Calculations on LuCuIn$_{3}$ (No. 107) with WC yield a volume of 22 Å³/atom.

Calculations on MgZr$_{5}$Co$_{6}$ (No. 71) with DFT-r2SCAN yield a volume of 16 Å³/atom.

Calculations on ScNi$_{5}$B$_{2}$ (No. 71) with DFT-r2SCAN yield a volume of 10 Å³/atom.

With PET-MAD-S 1.6 (machine-learned potential), we obtain for MgCd$_{3}$Te$_{3}$S (No. 8) a volume of 32 Å³/atom.

Calculations on ReNiSn (P-43m) (at 10 GPa) with DFT-r2SCAN yield a volume of 16 Å³/atom.

With MS1, we obtain for YScIn$_{2}$N$_{4}$ (No. 25) (-1% [001] uniaxial strain) a volume of 13 Å³/atom.

With DFT-r2SCAN, we obtain for Pd$_{7}$Bi (No. 225) a volume of 16 Å³/atom.

Calculations on BiOS (No. 2) with r2SCAN+rVV10 yield a volume of 20 Å³/atom.